DFT results

* KCuH3 (space group Pm-3m, no. 221): DFT-r2SCAN unit-cell volume 50.32 Å³, number of atoms in the cell 5, volume per atom 10.06 Å³
* Y2C electride (space group R-3m, no. 166): DFT-PBEsol unit-cell volume (hexagonal axes) 200.7 Å³, number of formula units Z 3, volume per atom 22.30 Å³